DFT results

| Compound | Space group | Theory | Result | experiment |
|---|---|---|---|---|
| NbMoSe5 | P2_1/m, monoclinic | r2SCAN+rVV10 | distance to the convex hull 61 meV atom⁻¹; cohesive energy 4.47 eV atom⁻¹; D(E_F) 0.19 per eV per atom; band value of the electronic specific heat coefficient 3.08 mJ/(mol K²); density 6.33 g/cc | - |
| Y3Pd2PtSn3 | P-62m | r2SCAN meta-GGA | distance to the convex hull 13 meV atom⁻¹; cohesive energy 5.04 eV atom⁻¹; D(E_F) 0.33 per eV per atom; band value of the electronic specific heat coefficient 6.93 mJ/(mol K²); density 8.76 g/cc; formation enthalpy with spin-orbit coupling -1.036 eV atom⁻¹ | - |
| Y12Ni5Al | Immm, orthorhombic | r2SCAN meta-GGA | distance to the convex hull 0.0 meV atom⁻¹; cohesive energy 4.52 eV atom⁻¹; D(E_F) 0.93 per eV per atom; band value of the electronic specific heat coefficient 39.4 mJ/(mol K²); density 5.20 g/cc | - |
| CeNp3S4 | Cmmm, orthorhombic | r2SCAN meta-GGA | distance to the convex hull 2 meV atom⁻¹; cohesive energy 5.74 eV atom⁻¹; D(E_F) 0.58 per eV per atom; band value of the electronic specific heat coefficient 10.88 mJ/(mol K²); density 8.86 g/cc; formation enthalpy with spin-orbit coupling -2.066 eV atom⁻¹ | - |
| TiVB2 | Amm2, orthorhombic | r2SCAN meta-GGA | distance to the convex hull 17 meV atom⁻¹; cohesive energy 6.33 eV atom⁻¹; D(E_F) 0.47 per eV per atom; band value of the electronic specific heat coefficient 4.44 mJ/(mol K²); density 5.14 g/cc | - |
| SrRhPdSn2 | I-4m2, tetragonal | r2SCAN meta-GGA | distance to the convex hull 48 meV atom⁻¹; cohesive energy 4.24 eV atom⁻¹; D(E_F) 0.59 per eV per atom; band value of the electronic specific heat coefficient 7.00 mJ/(mol K²); density 7.59 g/cc; formation enthalpy with spin-orbit coupling -0.662 eV atom⁻¹ | - |
| Pt4B | R-3m, rhombohedral | r2SCAN meta-GGA | distance to the convex hull 25 meV atom⁻¹; cohesive energy 5.95 eV atom⁻¹; D(E_F) 0.58 per eV per atom; band value of the electronic specific heat coefficient 6.90 mJ/(mol K²); density 18.6 g/cc; formation enthalpy with spin-orbit coupling -0.140 eV atom⁻¹ | - |
| Ba3Pd2Sn2 | Pbcm, orthorhombic | r2SCAN meta-GGA | distance to the convex hull 20 meV atom⁻¹; cohesive energy 3.75 eV atom⁻¹; D(E_F) 0.41 per eV per atom; band value of the electronic specific heat coefficient 6.79 mJ/(mol K²); density 6.58 g/cc; formation enthalpy with spin-orbit coupling -0.772 eV atom⁻¹ | - |
| Ca3YZr2As6 | C2/m, monoclinic | r2SCAN meta-GGA | distance to the convex hull 29 meV atom⁻¹; cohesive energy 4.67 eV atom⁻¹; D(E_F) 0.23 per eV per atom; band value of the electronic specific heat coefficient 6.6 mJ/(mol K²); density 4.86 g/cc | - |
| BaAuZn2 | R3m, rhombohedral | r2SCAN meta-GGA | distance to the convex hull 53 meV atom⁻¹; cohesive energy 2.54 eV atom⁻¹; D(E_F) 0.49 per eV per atom; band value of the electronic specific heat coefficient 4.64 mJ/(mol K²); density 7.63 g/cc; formation enthalpy with spin-orbit coupling -0.448 eV atom⁻¹ | - |
| CrRh2O6 | P-31m, trigonal | r2SCAN meta-GGA | distance to the convex hull 125 meV atom⁻¹; cohesive energy 4.73 eV atom⁻¹; D(E_F) 0.35 per eV per atom; band value of the electronic specific heat coefficient 7.38 mJ/(mol K²); density 6.60 g/cc | - |
| Zr2PdAu | Pmc21 | r2SCAN meta-GGA | distance to the convex hull 21 meV atom⁻¹; cohesive energy 5.34 eV atom⁻¹; D(E_F) 0.91 per eV per atom; band value of the electronic specific heat coefficient 8.60 mJ/(mol K²); density 10.25 g/cc; formation enthalpy with spin-orbit coupling -0.648 eV atom⁻¹ | - |
| Au4Zn2In | Cmcm | r2SCAN meta-GGA | distance to the convex hull 78 meV atom⁻¹; cohesive energy 2.86 eV atom⁻¹; D(E_F) 0.26 per eV per atom; band value of the electronic specific heat coefficient 4.20 mJ/(mol K²); density 13.77 g/cc; formation enthalpy with spin-orbit coupling -0.149 eV atom⁻¹ | - |
| CoNi6Zn3 | P2_1/m, monoclinic | r2SCAN meta-GGA | distance to the convex hull 60 meV atom⁻¹; cohesive energy 3.80 eV atom⁻¹; D(E_F) 0.69 per eV per atom; band value of the electronic specific heat coefficient 16.3 mJ/(mol K²); density 9.01 g/cc | - |
| YbNi2B2C | I4/mmm, tetragonal | r2SCAN meta-GGA | distance to the convex hull 0.0 meV atom⁻¹; cohesive energy 5.73 eV atom⁻¹; D(E_F) 0.45 per eV per atom; band value of the electronic specific heat coefficient 6.42 mJ/(mol K²); density 8.50 g/cc; formation enthalpy with spin-orbit coupling -0.522 eV atom⁻¹ | Sommerfeld coefficient 529.8 mJ/(mol K²) (heavy fermion, below 1 K) |
| Ca6In2O | Fm-3m | r2SCAN meta-GGA | distance to the convex hull 46 meV atom⁻¹; cohesive energy 3.24 eV atom⁻¹; D(E_F) 0.50 per eV per atom; band value of the electronic specific heat coefficient 10.53 mJ/(mol K²); density 3.28 g/cc | - |
| Au2AgSn | Pmmn, orthorhombic | r2SCAN meta-GGA | distance to the convex hull 62 meV atom⁻¹; cohesive energy 3.29 eV atom⁻¹; D(E_F) 0.26 per eV per atom; band value of the electronic specific heat coefficient 2.44 mJ/(mol K²); density 13.53 g/cc; formation enthalpy with spin-orbit coupling -0.033 eV atom⁻¹ | - |
| La2Pd5Si3 | Cmc2_1, orthorhombic | r2SCAN meta-GGA | distance to the convex hull 90 meV atom⁻¹; cohesive energy 5.08 eV atom⁻¹; D(E_F) 0.58 per eV per atom; band value of the electronic specific heat coefficient 13.8 mJ/(mol K²); density 7.77 g/cc | - |
| PuIBr | C2/m | r2SCAN+rVV10 | distance to the convex hull 37 meV atom⁻¹; cohesive energy 3.78 eV atom⁻¹; D(E_F) 0.61 per eV per atom; band value of the electronic specific heat coefficient 4.29 mJ/(mol K²); density 7.20 g/cc; formation enthalpy with spin-orbit coupling -1.501 eV atom⁻¹ | - |
| NiInZrS3 | P2_1/m, monoclinic | r2SCAN meta-GGA | distance to the convex hull 85 meV atom⁻¹; cohesive energy 4.68 eV atom⁻¹; D(E_F) 0.32 per eV per atom; band value of the electronic specific heat coefficient 4.56 mJ/(mol K²); density 4.66 g/cc | - |
| LaPtIn4 | Cmcm, orthorhombic | r2SCAN meta-GGA | distance to the convex hull 0.0 meV atom⁻¹; cohesive energy 3.90 eV atom⁻¹; D(E_F) 0.31 per eV per atom; band value of the electronic specific heat coefficient 4.44 mJ/(mol K²); density 9.10 g/cc; formation enthalpy with spin-orbit coupling -0.691 eV atom⁻¹ | - |
| Gd2Pt4ZnSi3 | P-4m2 | r2SCAN meta-GGA | distance to the convex hull 0.0 meV atom⁻¹; cohesive energy 5.72 eV atom⁻¹; D(E_F) 0.44 per eV per atom; band value of the electronic specific heat coefficient 10.3 mJ/(mol K²); density 11.78 g/cc; formation enthalpy with spin-orbit coupling -1.087 eV atom⁻¹ | - |
| Rb3Li2ScF9 | P-3m1 | r2SCAN meta-GGA | distance to the convex hull 40 meV atom⁻¹; cohesive energy 4.35 eV atom⁻¹; D(E_F) 0.24 per eV per atom; band value of the electronic specific heat coefficient 8.4 mJ/(mol K²); density 3.81 g/cc | - |
| Zr5In3S | P6_3/mcm, hexagonal | r2SCAN meta-GGA | distance to the convex hull 0.0 meV atom⁻¹; cohesive energy 5.06 eV atom⁻¹; D(E_F) 0.57 per eV per atom; band value of the electronic specific heat coefficient 12.15 mJ/(mol K²); density 7.17 g/cc | - |